| formula | space group | case | theory | result |
|---|---|---|---|---|
| Ba2La2Se5 | Cmce | at 600 K | r2SCAN+rVV10 | lattice thermal conductivity along the a axis 0.76 W m-1 K-1; LTC along the b-axis 0.69 W m-1 K-1; lattice part of the thermal conductivity along c 0.80 W m-1 K-1 |
| Ac2O3 | P-3m1, trigonal | at 300 K | r2SCAN meta-GGA | lattice thermal conductivity along the a axis 3.9 W m-1 K-1; LTC along the b-axis 3.9 W m-1 K-1; lattice part of the thermal conductivity along c 3.5 W m-1 K-1 |
| La3CoO6 | Cmc21, orthorhombic | at 300 K | r2SCAN+U | lattice thermal conductivity along the a axis 2.5 W m-1 K-1; LTC along the b-axis 2.2 W m-1 K-1; lattice part of the thermal conductivity along c 3.7 W m-1 K-1 |
| Sm2O2(CN2) | P-3m1, trigonal | at 300 K | r2SCAN meta-GGA | lattice component of thermal conductivity (κ_l) 8.8 W m-1 K-1; phonon thermal conductivity of the isotopically pure crystal 9.0 W m-1 K-1; κ_lat (grain size 100 nm) 6.2 W m-1 K-1; thermal diffusivity α (lattice only) 4.3 mm²/s; constant-volume volumetric heat capacity ρc_v 2.04 MJ/(m³ K); heat-capacity-weighted relative anharmonic linewidth (% of phonon frequency) 2.3 |
| BaScSe2F | P4/mmm | at 300 K | r2SCAN meta-GGA | lattice thermal conductivity along the a axis 3.7 W m-1 K-1; LTC along the b-axis 3.7 W m-1 K-1; lattice part of the thermal conductivity along c 7.0 W m-1 K-1 |
| rhombohedral Ca3SiO5 | R3m, rhombohedral | at 300 K | r2SCAN meta-GGA | lattice component of thermal conductivity (κ_l) 2.8 W m-1 K-1; phonon thermal conductivity of the isotopically pure crystal 2.9 W m-1 K-1; κ_lat (grain size 100 nm) 2.5 W m-1 K-1; thermal diffusivity α (lattice only) 1.2 mm²/s; constant-volume volumetric heat capacity ρc_v 2.28 MJ/(m³ K); heat-capacity-weighted relative anharmonic linewidth (% of phonon frequency) 2.7 |
| InS | P63/mmc, hexagonal | at 600 K | r2SCAN+rVV10 | lattice component of thermal conductivity (κ_l) 4.3 W m-1 K-1; phonon thermal conductivity of the isotopically pure crystal 4.3 W m-1 K-1; κ_lat (grain size 100 nm) 2.9 W m-1 K-1; thermal diffusivity α (lattice only) 2.8 mm²/s; constant-volume volumetric heat capacity ρc_v 1.54 MJ/(m³ K); heat-capacity-weighted relative anharmonic linewidth (% of phonon frequency) 1.9 |
| GdNiSb | F-43m | at 300 K | r2SCAN meta-GGA | lattice component of thermal conductivity (κ_l) 6.8 W m-1 K-1; phonon thermal conductivity of the isotopically pure crystal 7.0 W m-1 K-1; κ_lat (grain size 100 nm) 5.0 W m-1 K-1; thermal diffusivity α (lattice only) 3.7 mm²/s; constant-volume volumetric heat capacity ρc_v 1.85 MJ/(m³ K); heat-capacity-weighted relative anharmonic linewidth (% of phonon frequency) 1.2 |
| GdCrTeO6 | P-31c, trigonal | at 300 K | r2SCAN+U | lattice component of thermal conductivity (κ_l) 10 W m-1 K-1; phonon thermal conductivity of the isotopically pure crystal 10 W m-1 K-1; κ_lat (grain size 100 nm) 6.7 W m-1 K-1; thermal diffusivity α (lattice only) 4.2 mm²/s; constant-volume volumetric heat capacity ρc_v 2.42 MJ/(m³ K); heat-capacity-weighted relative anharmonic linewidth (% of phonon frequency) 0.80 |
| PdCrO4 | Cmmm, orthorhombic | at 600 K | r2SCAN meta-GGA | lattice thermal conductivity along the a axis 12 W m-1 K-1; LTC along the b-axis 14 W m-1 K-1; lattice part of the thermal conductivity along c 25 W m-1 K-1 |
| wurtz-stannite Cu2MnSiSe4 | - | at 300 K | r2SCAN meta-GGA | lattice component of thermal conductivity (κ_l) 3.3 W m-1 K-1; phonon thermal conductivity of the isotopically pure crystal 3.3 W m-1 K-1; κ_lat (grain size 100 nm) 1.7 W m-1 K-1; thermal diffusivity α (lattice only) 1.8 mm²/s; constant-volume volumetric heat capacity ρc_v 1.78 MJ/(m³ K); heat-capacity-weighted relative anharmonic linewidth (% of phonon frequency) 2.5 |
| CaHf(AsO4)2 | I-4m2, tetragonal | at 600 K | r2SCAN meta-GGA | lattice thermal conductivity along the a axis 3.4 W m-1 K-1; LTC along the b-axis 3.4 W m-1 K-1; lattice part of the thermal conductivity along c 4.5 W m-1 K-1 |
| Na5GeP3 | P21/c, monoclinic | at 300 K | r2SCAN meta-GGA | lattice thermal conductivity along the a axis 0.98 W m-1 K-1; LTC along the b-axis 0.78 W m-1 K-1; lattice part of the thermal conductivity along c 0.86 W m-1 K-1 |
| Ga2Si2O7 | P21/c, monoclinic | at 600 K | r2SCAN meta-GGA | lattice component of thermal conductivity (κ_l) 5.0 W m-1 K-1; phonon thermal conductivity of the isotopically pure crystal 5.0 W m-1 K-1; κ_lat (grain size 100 nm) 3.6 W m-1 K-1; thermal diffusivity α (lattice only) 1.5 mm²/s; constant-volume volumetric heat capacity ρc_v 3.29 MJ/(m³ K); heat-capacity-weighted relative anharmonic linewidth (% of phonon frequency) 3.3 |
| BaCuScTe2Se | Cmcm, orthorhombic | at 600 K | r2SCAN+rVV10 | lattice component of thermal conductivity (κ_l) 1.2 W m-1 K-1; phonon thermal conductivity of the isotopically pure crystal 1.2 W m-1 K-1; κ_lat (grain size 100 nm) 1.1 W m-1 K-1; thermal diffusivity α (lattice only) 0.82 mm²/s; constant-volume volumetric heat capacity ρc_v 1.52 MJ/(m³ K); heat-capacity-weighted relative anharmonic linewidth (% of phonon frequency) 7.6 |
| CuInSiSe4 | I-4, tetragonal | at 300 K | r2SCAN+rVV10 | lattice thermal conductivity along the a axis 4.4 W m-1 K-1; LTC along the b-axis 4.4 W m-1 K-1; lattice part of the thermal conductivity along c 6.2 W m-1 K-1 |